r2SCAN0 predicts that Cs2BaCaCl6 (No. 225) has a total magnetic moment of 0.00 μB/formula unit.
r2SCAN meta-GGA gives Ni15GaAl4 (P4/mmm) a total magnetic moment of 4.54 μB/formula unit.
r2SCAN meta-GGA gives SrRu2O4 (No. 11) a total magnetic moment of 0.00 μB/formula unit.
r2SCAN+rVV10 predicts that W3BS8 (No. 26) has a total magnetic moment of 0.00 μB/formula unit.
DFT-LDA predicts that MnCoNi (P3m1) (remark: doubtful) has a total magnetic moment of 0.00 μB/formula unit.
r2SCAN+rVV10 gives CoMn2S3 (No. 8) a total magnetic moment of 0.00 μB/formula unit.
SCAN gives Sr2FeTaO6 (No. 225) (remark: not the ground state) a total magnetic moment of 5.0 μB/formula unit.
r2SCAN+U+rVV10 predicts that 2H-BaCoO3 (remark: the magnetic order is undecided) has a total magnetic moment of 1.0 μB/formula unit.
r2SCAN meta-GGA predicts that Y3CuO5 (No. 194) has a total magnetic moment of 0.00 μB/formula unit.
r2SCAN+rVV10 predicts that Au2SiS3 (No. 64) has a total magnetic moment of 0.00 μB/formula unit.
HSE06 hybrid DFT predicts that CsCu2PaS4 (No. 12) has a total magnetic moment of 0.00 μB/formula unit.
r2SCAN meta-GGA predicts that MnFeNiAl (No. 216) has a total magnetic moment of 3.7 μB/formula unit.
DFT (PBEsol) gives Mn2FePtNiPd7 (No. 8) (remark: another spin order may be lower) a total magnetic moment of 13.85 μB/formula unit.
PBE+U predicts that Mn2CoSb2O8 (No. 14) has a total magnetic moment of 0.00 μB/formula unit.
BEEF-vdW gives Ni3TeO6 (No. 146) a total magnetic moment of 2.0 μB/formula unit.
r2SCAN+rVV10 gives YCu5S4 (No. 2) a total magnetic moment of 0.00 μB/formula unit.
r2SCAN+rVV10 predicts that BaAg4Te3 (No. 123) has a total magnetic moment of 0.00 μB/formula unit.
WC predicts that YCoC (No. 131) has a total magnetic moment of 0.37 μB/formula unit.
DFT (PBEsol) gives Gd2MnCo2 (No. 71) (remark: not the ground state) a total magnetic moment of 16.93 μB/formula unit.
DFT (PBE) gives Ta5Ir2B13 (No. 187) a total magnetic moment of 0.00 μB/formula unit.
r2SCAN meta-GGA gives Ti2H (No. 47) (remark: the magnetic order is undecided) a total magnetic moment of 0.00 μB/formula unit.
r2SCAN meta-GGA predicts that K2YV5O15 (No. 65) has a total magnetic moment of 0.00 μB/formula unit.
r2SCAN+rVV10 predicts that SrIn2Sn2 (No. 164) has a total magnetic moment of 0.00 μB/formula unit.
r2SCAN meta-GGA gives ReTc2O6 (No. 4) a total magnetic moment of 0.92 μB/formula unit.